Simulation summary

PuCoCdO6 in P-31c by r2SCAN+U -> electric field gradient Vzz at O -7.38 ×10²¹ V/m², EFG asymmetry parameter η at the O site 0.40, unsigned quadrupole coupling constant (QCC) of O 4.57 MHz, max. NQR freq. (O) 1.33 MHz